Calculations on CaNiAg [Imma] with DFT (r2SCAN) yield a Drude plasma frequency of 3.76 eV, an rms Fermi velocity ⟨v_F²⟩^(1/2) of 4.83 ×10⁵ m/s, a resistivity–mean free path product (ρλ) of 17.7 ×10⁻¹⁶ Ω m², an ω$_p$,min of 3.67 eV, a maximum plasma frequency of 3.82 eV and an electrical resistivity times electron mean free path (ρ·λ) for transport along the best axis of 16.9 ×10⁻¹⁶ Ω m².
Calculations on C14H6Dy2K2O18 [P-1] with r²SCAN+rVV10 yield a ΔE(VB1–VB2) of 0.13 eV.
Calculations on Hf$_2$TaInC$_2$ [P6$_3$/mmc] with DFT (r2SCAN) yield an imaginary part of the dielectric constant due to interband transitions at 3 eV of 14 and an imaginary part of the dielectric constant due to interband transitions at 5 eV of 9.1.
Calculations on Mg$_2$ScSn [P4/mmm] with hybrid DFT (HSE06) yield a calculated band gap of 0.0 eV.
With DFT (r2SCAN), we obtain for MgSnP$_2$O$_7$ [P-1] an elastic constant C$_{24}$ of -13.2 GPa, an elastic constant C$_{25}$ of -0.5 GPa, an elastic constant C$_{26}$ of -15.1 GPa, an elastic constant C$_{34}$ of -19.4 GPa, an elastic constant C$_{35}$ of 10.8 GPa and an elastic constant C$_{36}$ of -5.9 GPa.
Calculations on PbSiS2Se2 [C2, No. 5] with DFT (PBEsol) (remark: doubtful: the gap is so narrow that the bands may be inverted) yield a reciprocal of the direction-averaged inverse hole effective mass of 0.382 m_0.
Calculations on Ho$_5$Si$_3$C [P6$_3$/mcm] with DFT (r2SCAN) yield a Drude plasma frequency of 1.91 eV, an rms Fermi velocity ⟨v_F²⟩^(1/2) of 2.03 ×10⁵ m/s, a resistivity–mean free path product (ρλ) of 30.6 ×10⁻¹⁶ Ω m², an ω$_p$,min of 1.23 eV, a maximum plasma frequency of 2.82 eV and an electrical resistivity times electron mean free path (ρ·λ) for transport along the best axis of 15.9 ×10⁻¹⁶ Ω m².
With DFT (r2SCAN), we obtain for La$_5$Cu$_5$O$_{13}$ [P4/m] a bulk modulus of 161 GPa.
Calculations on KZnAs [P-6m2] with r²SCAN+rVV10 and r²SCAN yield a square of the largest thickness-shear coupling factor k of 0.3 %, a maximum effective transverse piezoelectric coefficient e$_{31}$,f of 0.15 C m⁻² and a maximum thin-film energy harvesting figure of merit of 0.19 GPa.
With DFT (r2SCAN), we obtain for VPt$_7$ [I4/mmm] a density of states at the Fermi level with spin-orbit coupling of 1.11 per eV per atom and a SOC-corrected cohesive energy of 5.37 eV/atom.
Calculations on Bi$_2$ZrTiO$_7$ [P1] with r²SCANh yield a magnetic moment of 0.0 Bohr magnetons per atom.
Calculations on PdGaTeO$_6$ [C2/c] with DFT (r2SCAN) yield a mean force-constant self-term for Pd of 306 N/m, a mean force-constant self-term for Ga of 284 N/m, a mean force-constant self-term for Te of 675 N/m and a mean force-constant self-term for O of 237 N/m.
With Boltzmann equation in PET-OMat, on a structure that the potential relaxed and DFT didn't, we obtain for KMn$_2$FeO$_6$ [C2/m] (temperature: 300) a mean ratio of phonon linewidth to phonon frequency at 300 K from the Boltzmann equation with MLIP force constants of 0.98 %, a relative coherence contribution to the lattice thermal conductivity at 300 K (BTE, machine-learned potential) of 1.48 %, a τ$_{4ph}$⁻¹/τ$_{tot}$⁻¹ for heat-carrying phonons at T = 300 K (machine-learned potential, Boltzmann equation) of 5.9 % and a Λ at κ$_{cum}$/κ$_L$ = 0.5 (MLP-based phonon BTE, 300 K) of 26.9 nm.
Calculations on Ba$_2$MgGa$_2$P$_4$ [C2/m] with r²SCAN shifted to the HSE06 gap yield a zero-frequency electronic refractive index of 3.08, an optical permittivity ε$_{opt}$ of 9.50, a real refractive index (589 nm) of 3.57, an optical birefringence (λ → ∞) of 0.148, a 589 nm birefringence of 0.365 and a photon energy at which the direct absorption coefficient reaches 1 μm⁻¹ of 1.37 eV.
Calculations on Al(001) on TiO2(101) (rutile structure) with r²SCAN+rVV10 (remark: this method failed its lab check) yield an interface separation energy of 1.37 J/m2, a work of adhesion W$_{ad}$ (at most 2γ_metal) of 1.37 J/m2 and a contact angle (CA) of 82 °.
With r²SCAN+rVV10, we obtain for P6/mmm YGa$_2$ (10-11)/P4/mmm MnAl (201) a work of separation per unit area of 2.31 J/m2, a shortest film–substrate distance of 2.50 Å and a work function of YGa$_2$ minus that of MnAl of -0.11 eV.
Calculations on CuSi [Pnma] with DFT (r2SCAN) yield a mean Bader atomic volume of copper of 12.3 Å^3 and a mean Bader atomic volume of silicon of 14.8 Å^3.
With MACE-MPA-0 (machine-learned potential), we obtain for Y$_4$CuZn [P4/mmm] a c$_{44}$ of 32.19 GPa, a ν (Hill average) of 0.281, a speed of sound (longitudinal, polycrystalline) of 4.083 km/s, an isotropic aggregate V$_S$ of 2.253 km/s and an elastic-constant Debye temperature T$_D$ of 252.6 K.
With r²SCAN+rVV10, we obtain for the (111) surface of CsCdAuS2 [Cmme] (ending in half a plane of Cs over half a plane of Au, half a plane of Cs and Cd) a surface energy γ of 0.5 J/m2.
Calculations on CsInCdBr6 [P312] with MACE-MPA-0 (machine-learned potential) yield a lowest ω$_{opt}$(Γ) (< 0 if imaginary) of 34.98 cm⁻¹.
With hybrid DFT (HSE06), we obtain for a Ge antisite on the Na site in Na$_8$GeAs$_4$ [Fd-3m] (site 48f at 0.4 0.12 0.12) a (+1/0) defect level above the top of the valence band of 0.68 eV and a (+1/0) defect level below the bottom of the conduction band of 0.02 eV.
Calculations on CaPd$_2$Au$_{10}$ [Fmmm] with DFT (r2SCAN) yield a DOS(E$_F$) of 0.29 per eV per atom.
With DFT (r2SCAN), we obtain for the (102) surface plane of CaHfPt$_2$ [P4/mmm] (Pt-terminated, with CaHf beneath) a surface energy γ of 1.3 J/m2.
With DFT (r2SCAN), we obtain for Nb$_3$WFe$_8$ [P3m1] a principal EFG component V$_{zz}$ at the W site of -2.97 ×10²¹ V/m² and a η of the EFG at W of 0.00.